Calculated properties

compound	space group	system	functional	remark	result
Ca2Ti3O8	C2/m	Cl on O's site, site 4i at 0.4 0 0.55, in the growth that favours it most	r2SCAN with HSE06 band edges	further charges may be stable	E_f(q = +1, E_F = E_VBM) -2.68 eV
delafossite AgRhO2	R-3m	C on O's site, in the growth that favours it most	r2SCAN with HSE06 band edges	further charges may be stable	E_f(q = 0, E_F = E_VBM) 4.09 eV; E_f(q = -1, E_F = E_VBM) 5.61 eV
tetragonal copper cadmium germanium selenide	-	Sb substitutional on Ge (Sb_Ge), in the growth that favours it most	r2SCAN with HSE06 band edges	-	E_f(q = +1, E_F = E_VBM) 0.51 eV; E_f(q = 0, E_F = E_VBM) 1.22 eV; E_f(q = -1, E_F = E_VBM) 2.33 eV
Pr2MoB2O9	P-1	F on O's site, site 2i at 0.36 0.06 0.38, in the growth that favours it most	r2SCAN with HSE06 band edges	further charges may be stable	E_f(q = +1, E_F = E_VBM) -1.83 eV; E_f(q = 0, E_F = E_VBM) 1.50 eV
Cu2ZnSiS4 (copper zinc silicon sulfide)	Pc, monoclinic	vacancy on the Zn sublattice (V_Zn), in the growth that favours it most	r2SCAN with HSE06 band edges	further charges may be stable	E_f(q = +2, E_F = E_VBM) 3.05 eV; E_f(q = -1, E_F = E_VBM) 2.54 eV; E_f(q = -2, E_F = E_VBM) 3.02 eV
ordered Cd0.5Zn0.5Se	R3m, rhombohedral	interstitial Se (Se_i), in the growth that favours it most	r2SCAN+rVV10 with HSE06 band edges	-	E_f(q = +2, E_F = E_VBM) 1.62 eV; E_f(q = +1, E_F = E_VBM) 1.28 eV; E_f(q = 0, E_F = E_VBM) 1.51 eV; E_f(q = -1, E_F = E_VBM) 3.96 eV
NaBS2 (sodium metathioborate)	R-3c, rhombohedral	Si substitutional on B (Si_B), in the growth that favours it most	r2SCAN with HSE06 band edges	-	E_f(q = +1, E_F = E_VBM) 0.48 eV; E_f(q = 0, E_F = E_VBM) 2.33 eV; E_f(q = -1, E_F = E_VBM) 4.53 eV
B2BaSe6	Cmce, orthorhombic	vacancy on the Ba sublattice (V_Ba), in the growth that favours it most	r2SCAN with HSE06 band edges	further charges may be stable	E_f(q = +1, E_F = E_VBM) 2.03 eV; E_f(q = 0, E_F = E_VBM) 1.86 eV; E_f(q = -2, E_F = E_VBM) 3.08 eV
ordered Sr2.5Ca0.5AlO4F	Fmm2, orthorhombic	vacancy on the Al sublattice (V_Al), in the growth that favours it most	r2SCAN with HSE06 band edges	-	E_f(q = +3, E_F = E_VBM) 1.56 eV; E_f(q = +2, E_F = E_VBM) 2.06 eV; E_f(q = +1, E_F = E_VBM) 3.16 eV; E_f(q = 0, E_F = E_VBM) 4.32 eV; E_f(q = -1, E_F = E_VBM) 5.80 eV; E_f(q = -2, E_F = E_VBM) 7.74 eV
zinc metagermanate ilmenite	-	Li substitutional on Zn (Li_Zn), in the growth that favours it most	r2SCAN with HSE06 band edges	-	E_f(q = +1, E_F = E_VBM) 1.95 eV; E_f(q = 0, E_F = E_VBM) 2.01 eV; E_f(q = -1, E_F = E_VBM) 2.94 eV
O8Ti3Zn2	P4_332, cubic	interstitial O (O_i), in the growth that favours it most	r2SCAN with HSE06 band edges	-	E_f(q = +2, E_F = E_VBM) 0.38 eV; E_f(q = +1, E_F = E_VBM) 1.31 eV; E_f(q = 0, E_F = E_VBM) 2.58 eV; E_f(q = -1, E_F = E_VBM) 5.76 eV
Be3Te4Zn	P-43m, cubic	interstitial H (H_i), in the growth that favours it most	r2SCAN with HSE06 band edges	-	E_f(q = +1, E_F = E_VBM) 1.48 eV; E_f(q = -1, E_F = E_VBM) 2.98 eV